At the r2SCAN level, Ca3ZnGe3 (C2/m) shows a ρλ product along the least favorable axis of 114 ×10⁻¹⁶ Ω m².